DFT results

HSE gives V2Ru3In (#123) an elastic constant C33 of 270.2 GPa, an elastic constant C44 of 93.38 GPa, a Poisson's ratio (Hill average) of 0.304, a longitudinal speed of sound in a polycrystal of 5.822 km/s, a transverse speed of sound in a polycrystal of 3.088 km/s and an elastic Debye temperature of 422.1 K.
r²SCAN+rVV10 predicts that Ag2ZnGeTe4 (#82) has a highest mode slope of 5.4 cm-1/GPa, a highest mode Gruneisen parameter of 1.22, a least Gruneisen parameter of modes from 50 cm-1 of -0.5 and a bulk modulus of 49 GPa.
r²SCAN gives tarapacaite (K2CrO4) an energy above hull of 0.0 meV/atom, a cohesive energy of 4.51 eV/atom and a density of 2.79 g/cm³. Experimentally, it has a density of 2.73 g/cm³ (specific gravity).
r²SCAN gives ZrWCoSi2 (#119) (biaxial ε∥ = +1.5%, (110) plane) a strain normal to the (110) plane of -0.974 %.
HSE gives AuAsS4 (#2) a theoretical band gap of 1.93 eV.
r²SCAN predicts that Ti3Mn2Co (#123) has a shear modulus of 69.8 GPa, a Young's modulus of 179 GPa, a Poisson ratio of 0.28, a density of 6.54 g/cm³, a hydrostatic bulk modulus of 135 GPa and a universal anisotropy index of 0.35.
r²SCAN with HSE06 band edges gives Mo replacing Sb (MoSb) in Ba4Sb6O19 (#197) a zero phonon line (hole capture at charge 0) of 1.65 eV, a relaxation energy (hole capture at charge 0) of 0.80 eV, a mean phonon energy (hole capture at charge 0) of 79 meV, a lower bound on the Huang Rhys factor (hole capture at charge 0) of 10.1, a classical barrier to nonradiative capture (hole capture at charge 0) of 0.23 eV and an emission peak if radiative (hole capture at charge 0) of 0.85 eV.
r²SCAN gives CsGdCu2P2 (P-3m1) a formation energy of -0.82 eV/atom.
r²SCAN+rVV10 predicts that the 193Ir Mössbauer spectrum of Ta2IrS6 (#12) has an isomer shift against Ir metal (Ir) of -0.84 mm/s.
GGA-PBEsol gives SrMgAg2Si2 (P-3m1) a lowest optical phonon at the zone centre (negative if imaginary) of 73.36 cm⁻¹, a resistivity from phonons at 300 K (in the basal plane) of 16.77 μΩ cm, a resistivity from phonons at 300 K (along c) of 30.04 μΩ cm, an electron-phonon coupling constant λ of 0.392 and an electrons' mean free path at 300 K of 8.534 nm.
r²SCAN predicts that MgNiIn (#70) has a mean Bader charge (Mg) of 1.49 e, a mean Bader charge (Ni) of -1.34 e and a mean Bader charge (In) of -0.15 e.
r²SCAN gives Ba2CdWO6 (#12) a hole mass (along b) of 0.88 m_e, a hole mass (at 9° from the normal to the bc plane) of 0.95 m_e and a hole mass (at 9° from c) of 0.99 m_e.
SevenNet-0 (machine-learned potential) predicts that LaAu5 (#216) has a bulk modulus of 105 GPa.
r²SCAN gives Nb4Fe2N(1 0 0) (#227) (half a plane of Nb termination above Nb) an outer atoms move out from slab middle (Nb) of -0.36 Å.
r²SCAN+rVV10 gives C(0001) [P6_3/mmc]/Ag3PS4(010) [Pmn2_1] (remark: this method failed a lab check: work of separation) a work of separation of 0.279 J/m².
r²SCAN predicts that Pd5PbP (#123) has a nearest neighbours (Pd–P) of 2.43 Å and a nearest neighbours (Pd–Pb) of 2.81 Å.